1. NiTeO4 [No. 113]: r2SCAN+U (remark: not an altermagnet) transport spin polarization for the optimal current direction 0.00 %, maximum altermagnetic splitting ΔE_max 0.00 eV, mean altermagnetic spin-splitting energy ⟨ΔE⟩ 0.000 eV